tetragonal HfNi₆Pd₄ZnAl₈ (#82) by r2SCAN meta-GGA => cell volume V (Z = 2) 528.4 Å³
SrPbSn2O6 (P42/mcm) by r2SCAN meta-GGA => cell volume (20 atoms) 268.5 Å³, volume per atom 13.42 Å³
tetragonal NiCu₃ (#139) by MACE-MPA-0 (machine-learned potential) => unit cell volume (8 atoms) 93.54 Å³
rhombohedral SnPb₃SSe₃ (#160) by r2SCAN meta-GGA => volume of the unit cell (hexagonal axes) 677.3 Å³, number of formula units Z 3